| Formula | Symmetry | Functional | Cell volume (4 atoms) [Å³] | Volume per atom [Å³] |
|---|---|---|---|---|
| elemental manganese | Fm-3m | LDA | 40.32 | 10.08 |